First-principles data

We ran r2SCAN+rVV10 on a CeO2(110) [Fm-3m]/LiC(101) [Immm] stack and found that its work per unit area to separate the interface into two free surfaces is 1.09 J m⁻², its shortest film–substrate distance is 1.90 Å and its interfacial dipole energy is -0.70 eV.

We ran r²SCAN on monoclinic B2O7Sn2 (C2/m) and found that its shear modulus G is 116 GPa and its Young's modulus E is 296 GPa.

We ran r2SCAN+U on monoclinic Ba6Fe4O15Y2 (P2/c) and found that its formation enthalpy is -2.77 eV per atom.

We ran r²SCAN on cubic CFe2Ta4 (Fd-3m) and found that its DOS at E_F with SOC is 0.57 per eV per atom and its E_coh with spin-orbit coupling is 7.03 eV per atom.

When orthorhombic Mg2Rh (Pnma) is calculated with r²SCAN, the width of the hyperbolic frequency range is 0.00 eV and the ⟨ε_2^inter⟩ (800–2500 nm) is 30.

When trigonal Cl6CsPuV (P312) is calculated with r2SCAN+U+rVV10, the VB1–VB2 splitting in the spin channel of the VBM is 0.17 eV and the energy spacing ΔE between the α- and β-spin valence-band tops is 0.18 eV.

We ran MACE-MPA-0 (machine-learned potential) on orthorhombic FeHfTi2 (Immm) and found that its formation enthalpy is -0.18 eV per atom.

We ran r2SCAN+rVV10 on a Nb2Se(001) [C2/m]/HfO2(110) [Pca21] stack and found that its shortest film–substrate distance is 2.09 Å and its interfacial dipole energy is 0.502 eV.

We ran r2SCAN+rVV10 on tetragonal S2V3 (I4/mmm) and found that its N(E) within ~0.2 eV of E_F is 0.633 states/eV per atom.

We ran r2SCAN+rVV10 on a (11-1) slab of monoclinic AgCd2InS4 (Cm) and found that its E_surf is 0.51 J m⁻².

We ran r²SCAN on monoclinic MgNa2O4Si (Pc) (300 K) and found that its frequency ω at which the normalized cumulative κ_L reaches 50% is 65 cm^-1 and its frequency ω at which the normalized cumulative κ_L reaches 90% is 168 cm^-1.

We ran r2SCAN+rVV10 on Gd2AsCl2 (P-3m1) and found that its formation enthalpy is -2.19 eV per atom.